Calculated properties

DFT-PBEsol predicts that Sc7InO12 in Pm has a unit-cell volume of 207.5 Å³, a number of atoms in the cell of 20 and a volume per atom of 10.38 Å³.

DFT (r2SCAN) predicts that LiNb6N3S6 in P-31m has a unit-cell volume of 255.7 Å³, a number of atoms in the cell of 16 and a volume per atom of 15.98 Å³.